According to r2SCAN+D3(BJ), triclinic Al2Cl2IBr3 (P1) has a mean distance from I to its 2 nearest neighbours of 2.703 Å.